## Cs3PaCl7 (Cm)
r²SCAN+rVV10 results
chlorine 3p band centre (filled states only, valence band top at zero): -3.73 eV

## Cs4Ca3InCl12 (Im-3m)
r²SCAN+rVV10 results
chlorine 3p band centre (filled states only, valence band top at zero): -4.05 eV

## LaMnInS3 (Pnma)
r²SCAN results
indium 5s band centre (filled states only, valence band top at zero): -3.00 eV
number of electrons in occupied 5p states per In atom: 1.0
number of electrons in occupied 3p states per S atom: 4.8
sulfur 3p band centre (filled states only, valence band top at zero): -2.83 eV

## tetragonal SnHgLi2Se4 (I-42m, No. 121)
r²SCAN+rVV10 results
selenium 4p band centre (filled states only, valence band top at zero): -1.70 eV

## tetragonal Ba3GeS5 (I4/mcm, No. 140)
r²SCAN+rVV10 results
sulfur 3p band centre (filled states only, valence band top at zero): -2.06 eV

## Ag15Nb2V3S20 (P-42m)
r²SCAN+rVV10 results
sulfur 3p band centre (filled states only, valence band top at zero): -3.39 eV

## orthorhombic Li2GeSeS2 (Cmc21, No. 36)
r²SCAN results
sulfur 3p band centre (filled states only, valence band top at zero): -1.46 eV

## monoclinic SnCs2S2 (P21/c, No. 14)
r²SCAN+rVV10 results
sulfur 3p band centre (filled states only, valence band top at zero): -1.93 eV

## tetragonal In5AuTe8 (P-42m, No. 111)
r²SCAN+rVV10 results
tellurium 5s band centre (filled states only, valence band top at zero): -11.21 eV
number of electrons in occupied 5p states per Te atom: 4.3
tellurium 5p band centre (filled states only, valence band top at zero): -2.72 eV

## Bi2Te3 (Pnma)
r²SCAN+rVV10 results
tellurium 5p band centre (filled states only, valence band top at zero): -2.19 eV

## trigonal ThAgKCl6 (P-31c, No. 163)
r²SCAN+rVV10 results
thorium 5f band centre (filled states only, valence band top at zero): -1.96 eV
number of electrons in occupied 3p states per Cl atom: 5.4
chlorine 3p band centre (filled states only, valence band top at zero): -2.33 eV

## monoclinic CdCu2SiSeS3 (Cm, No. 8)
r²SCAN results
selenium 4p band centre (filled states only, valence band top at zero): -3.52 eV
number of electrons in occupied 3p states per S atom: 4.9
sulfur 3p band centre (filled states only, valence band top at zero): -4.16 eV

## monoclinic Sn2TlRbBr6 (C2/c, No. 15)
r²SCAN+rVV10 results
tin 5s band centre (filled states only, valence band top at zero): -4.94 eV
number of electrons in occupied 5p states per Sn atom: 1.6
number of electrons in occupied 4p states per Br atom: 5.4
bromine 4p band centre (filled states only, valence band top at zero): -1.97 eV

## trigonal PtAcBr (P-3m1, No. 164)
r²SCAN+rVV10 results
bromine 4p band centre (filled states only, valence band top at zero): -3.94 eV

## monoclinic MgCe2K2Se6 (C2/m, No. 12)
r²SCAN+rVV10 results
selenium 4p band centre (filled states only, valence band top at zero): -1.08 eV

## TlIBr (I4/mmm)
r²SCAN+rVV10 results
bromine 4p band centre (filled states only, valence band top at zero): -1.61 eV

## Ga3Te3I (Pnma)
r²SCAN+rVV10 results
tellurium 5p band centre (filled states only, valence band top at zero): -2.39 eV
number of electrons in occupied 5p states per I atom: 5.3
iodine 5p band centre (filled states only, valence band top at zero): -1.80 eV

## cubic Ge3As4 (P-43m, No. 215)
r²SCAN results
arsenic 4p band centre (filled states only, valence band top at zero): -3.05 eV

## Sr2SnSe2S2 (P21/m)
r²SCAN+rVV10 results
sulfur 3p band centre (filled states only, valence band top at zero): -2.36 eV

## monoclinic ThCu2Na2Se4 (C2/m, No. 12)
r²SCAN results
selenium 4p band centre (filled states only, valence band top at zero): -3.11 eV

## K2NpSnSe4 (P2/m)
r²SCAN+rVV10 results
tin 5s band centre (filled states only, valence band top at zero): -5.36 eV
number of electrons in occupied 5p states per Sn atom: 1.7
number of electrons in occupied 4p states per Se atom: 4.7
selenium 4p band centre (filled states only, valence band top at zero): -2.46 eV

## monoclinic UHg3Te2Cl6 (P21/c, No. 14)
r²SCAN+rVV10 results
tellurium 5s band centre (filled states only, valence band top at zero): -11.51 eV
number of electrons in occupied 5p states per Te atom: 4.4
tellurium 5p band centre (filled states only, valence band top at zero): -2.74 eV
number of electrons in occupied 3p states per Cl atom: 5.4
chlorine 3p band centre (filled states only, valence band top at zero): -3.17 eV

## CsPbInBr4 (I4mm)
r²SCAN+rVV10 results
indium 5s band centre (filled states only, valence band top at zero): -2.90 eV
number of electrons in occupied 5p states per In atom: 0.7
number of electrons in occupied 4p states per Br atom: 5.5
bromine 4p band centre (filled states only, valence band top at zero): -2.14 eV

## rhombohedral SnBi3K3Te8 (R-3m, No. 166)
r²SCAN+rVV10 results
tin 5s band centre (filled states only, valence band top at zero): -7.10 eV
number of electrons in occupied 5p states per Sn atom: 2.2
number of electrons in occupied 5s states per Te atom: 1.8
tellurium 5s band centre (filled states only, valence band top at zero): -10.13 eV
number of electrons in occupied 5p states per Te atom: 4.6
tellurium 5p band centre (filled states only, valence band top at zero): -1.52 eV

## monoclinic CeS2H2Cl (P21/m, No. 11)
r²SCAN results
sulfur 3p band centre (filled states only, valence band top at zero): -3.33 eV
number of electrons in occupied 3p states per Cl atom: 5.4
chlorine 3p band centre (filled states only, valence band top at zero): -3.98 eV

## tetragonal PtKPS4 (I4/mcm, No. 140)
r²SCAN+rVV10 results
sulfur 3p band centre (filled states only, valence band top at zero): -3.37 eV

## monoclinic AuTlBr2 (C2/m, No. 12)
r²SCAN+rVV10 results
bromine 4p band centre (filled states only, valence band top at zero): -2.44 eV

## monoclinic VTiLa2S6 (P21/c, No. 14)
r²SCAN results
vanadium 3d band centre (filled states only, valence band top at zero): -1.41 eV
number of electrons in occupied 3p states per S atom: 4.7
sulfur 3p band centre (filled states only, valence band top at zero): -3.24 eV

## monoclinic CeBaCl5 (C2/c, No. 15)
r²SCAN+U results
chlorine 3p band centre (filled states only, valence band top at zero): -2.90 eV

## monoclinic AgTlK2Cl6 (P21/c, No. 14)
r²SCAN+rVV10 results
silver 4d band centre (filled states only, valence band top at zero): -2.05 eV
number of electrons in occupied 3p states per Cl atom: 5.5
chlorine 3p band centre (filled states only, valence band top at zero): -2.34 eV

## triclinic ordered Sb2Se0.75S2.25 (P-1, No. 2)
r²SCAN+rVV10 results
sulfur 3p band centre (filled states only, valence band top at zero): -2.67 eV

## orthorhombic CuGd2CsSe3S (Cmcm, No. 63)
r²SCAN+rVV10 results
copper 3d band centre (filled states only, valence band top at zero): -1.73 eV
number of electrons in occupied 4p states per Se atom: 4.8
selenium 4p band centre (filled states only, valence band top at zero): -2.45 eV
number of electrons in occupied 3p states per S atom: 4.9
sulfur 3p band centre (filled states only, valence band top at zero): -2.99 eV